Simulation summary

Compound & Symmetry & System & Functional & Remark & Result \\
\hline
In(101) on HfO2(100) (polar orthorhombic hafnia structure) & - & - & r2SCAN+rVV10 & this method failed a lab check: a work of adhesion's change between two substrates & work of separation 0.53 J/m²; work of adhesion (at most twice the metal's surface energy) 0.53 J/m²; contact angle 88 degrees \\
Pm-3m CsPbCl3(110) on P42/mnm SnO2(100) & - & - & r2SCAN+rVV10 & - & work of separation 0.680 J/m²; shortest distance across 2.46 Å; interface dipole -1.06 eV \\
Ni₈Sc₂P & Amm2, #38 & - & r2SCAN & - & formation energy -0.47 eV/atom \\
GeTeSe & P2₁/m, #11 & - & r2SCAN+rVV10 & - & elastic constant (C11) 38.2 GPa; elastic constant (C12) 17.5 GPa; elastic constant (C13) 15.0 GPa; elastic constant (C22) 108 GPa; elastic constant (C23) 10.1 GPa; elastic constant (C33) 31.2 GPa \\
AuPd₂Fe₂ & C2/m, #12 & - & r2SCAN & - & nearest neighbours (Fe–Fe) 2.46 Å; nearest neighbours (Fe–Pd) 2.62 Å; nearest neighbours (Fe–Au) 2.71 Å \\
Rh₂RuSc₃Ge₃ & Amm2, #38 & - & r2SCAN & - & wavelength (dip in reflectance) 520 nm; reflectance (dip in reflectance) 44 % \\
Bi₂BaO₆(101̄0) slab & P3̄1m, #162 & terminated by a half-occupied layer of BaO₂ over Bi, from the bulk band edges & r2SCAN & - & surface electron affinity 4.85 eV \\
CuSbS₃ & R3̄, #148 & p-type carriers & r2SCAN + spin-orbit coupling & The undoped crystal's own electrons and holes change the coefficient by 10 μV/K or more up to 10¹⁸ per cm³ at 300 K, up to 10¹⁹ at 600 K and up to 10²⁰ at 900 K, and the second set's often at heavier doping and lower temperature too. Those values, of which some even have their sign reversed, hang on the gap, and on giving electrons and holes the same relaxation time. r2SCAN usually makes a gap too narrow. HSE06 gives these bands a gap of 0.86 eV & Seebeck coefficient at 900 K (doping 1e+18 per cm³) -51 μV/K; Seebeck coefficient at 900 K (doping 1e+19 per cm³) 8 μV/K; Seebeck coefficient at 900 K (doping 1e+20 per cm³) 285 μV/K; Seebeck coefficient at 900 K (doping 1e+21 per cm³) 166 μV/K \\